Within PBE+D3(BJ), TaWSSe₃ (space group No. 156) is found to have a cell volume V (Z = 1) of 119.7 Å³.
Within PBEsol, Ga₃BAs₄ (space group No. 156) is found to have a cell volume V of 162.9 Å³ and a number of formula units Z of 1.
Within PET-OMAD-S (machine-learned potential), cubic perovskite CaSnO3 (space group Pm-3m) is found to have a cell volume V (5 atoms) of 64.94 Å³.
Within r²SCAN+rVV10, orpiment (As2S3) (space group P21/c) is found to have a cell volume V (20 atoms) of 472.2 Å³ and a volume per atom of 23.61 Å³.
LaAu₃Al₄ (space group No. 123) was studied in r²SCAN, where its cell volume V equals 159.1 Å³ and its number of atoms in the cell equals 8.
ScCoF₆ (space group No. 148) was studied in PBEsol, where its cell volume V (hexagonal axes, 24 atoms) equals 330.1 Å³.
Rb3NbTeS3 (space group Pnma) was studied in r²SCAN+rVV10, where its cell volume V equals 1100 Å³ and its number of formula units Z equals 4.
CaYNi2P2 (space group P-3m1) was studied in r²SCAN, where its cell volume V equals 103.5 Å³, its number of formula units Z equals 1 and its volume per atom equals 17.25 Å³.
PbZn₅S₂Se₄ (space group No. 8) was studied in PBEsol, where its cell volume V (24 atoms) equals 555.3 Å³.
Within LDA, HgZn₄Se₂Te₃ (space group No. 160) is found to have a cell volume V (hexagonal axes) of 778.0 Å³ and a number of formula units Z of 3.
LiZrRhPb (space group No. 216) was studied in r²SCAN, where its cell volume V equals 277.6 Å³ and its number of formula units Z equals 4.
Mn5Fe2H13 (space group P-31c) was studied in r²SCAN, where its cell volume V (40 atoms) equals 297.2 Å³.
Within r²SCAN+rVV10, RhO(CO₂)₂ (space group No. 194) is found to have a cell volume V (Z = 2) of 258.9 Å³ and a volume per atom of 16.18 Å³.
In₃AlGa₂Sb₆ (space group No. 157) was studied in PET-OMat-S (machine-learned potential), where its cell volume V (12 atoms) equals 400.1 Å³.
Within r²SCAN+rVV10, Ti₂NiZn₅ (space group No. 139) is found to have a cell volume V of 219.3 Å³ and a number of formula units Z of 2.
Within PBEsol, MgSiPSb (space group No. 24) is found to have a cell volume V of 396.1 Å³, a number of formula units Z of 4 and a volume per atom of 24.76 Å³.
Within PBEsol, Au₃Sn₄ (space group No. 166) is found to have a cell volume V (hexagonal axes, Z = 3) of 492.5 Å³ and a volume per atom of 23.45 Å³.
Ru was studied in PBEsol, where its cell volume V (2 atoms) equals 26.63 Å³ and its volume per atom equals 13.31 Å³.
In4PAs3 (space group Amm2) was studied in r²SCAN, where its cell volume V equals 444.5 Å³ and its number of atoms in the cell equals 16.
Within PET-MAD-S 1.6 (machine-learned potential), HfZrWIr (space group No. 216) is found to have a cell volume V (Z = 4) of 286.3 Å³ and a volume per atom of 17.89 Å³.
Within HSE06, BaB₂ZrS₃O₃ (space group No. 1) is found to have a cell volume V of 179.2 Å³ and a number of formula units Z of 1.
CoAg₇ (space group No. 139) was studied in SevenNet-0 (machine-learned potential), where its cell volume V (16 atoms) equals 276.9 Å³.
MgHfTiAg (space group No. 35) was studied in TM, where its cell volume V equals 151.4 Å³, its number of formula units Z equals 2 and its volume per atom equals 18.92 Å³.
Within PBEsol, CoPdNi₃ (space group No. 44) is found to have a cell volume V (10 atoms) of 113.2 Å³ and a volume per atom of 11.32 Å³.
LiCuZnAl2Se2S3 (space group C2221) was studied in HSE06, where its cell volume V equals 820.4 Å³ and its number of formula units Z equals 4.
Li₂CaNiO₃ (space group No. 160) was studied in r²SCAN, where its cell volume V (hexagonal axes) equals 205.2 Å³ and its number of atoms in the cell equals 21.
Within PBEsol, Mg4N2Se (space group Cmcm) is found to have a cell volume V of 390.4 Å³ and a number of atoms in the cell of 28.
Within PBE, Ag2Ba2Se3 (space group R-3m) is found to have a cell volume V (hexagonal axes, Z = 3) of 619.5 Å³ and a volume per atom of 29.50 Å³.
Within optPBE-vdW, CS2 (space group P42/mnm) is found to have a cell volume V of 169.2 Å³, a number of formula units Z of 2 and a volume per atom of 28.20 Å³.
Within HSE06, tetragonal LaVO₄ is found to have a cell volume V of 362.8 Å³ and a number of formula units Z of 4.
Within r²SCAN, AgIn₃As₂Te₂ (space group No. 115) is found to have a cell volume V (8 atoms) of 249.4 Å³.
Ni₆ZnSb (space group No. 225) was studied in r²SCAN, where its cell volume V equals 377.6 Å³, its number of atoms in the cell equals 32 and its volume per atom equals 11.80 Å³.